| Formula | Symmetry | Method | Remark | Magnetic moment [μB per formula unit] |
|---|---|---|---|---|
| Sr2NiO2Cl2 | No. 139 | PBE | - | 0.90 |
| VCo5Al2 | No. 166 | r2SCAN | doubtful; another spin order may be lower | 6.84 |
| HgZnSe2 | No. 33 | HSE06 | - | 0.00 |
| Li3La3Tl2In | No. 189 | r2SCAN | - | 0.00 |
| Pb6SiI14 | R-3 | rev-vdW-DF2 | - | 0.00 |
| UHf4N5 | No. 166 | r2SCAN | the magnetic order is undecided | 0.00 |
| PbSrFeBiO6 | No. 216 | r2SCAN | not the ground state | 4.91 |
| Mo2Co3Pt | No. 187 | r2SCAN | another spin order may be lower | 4.46 |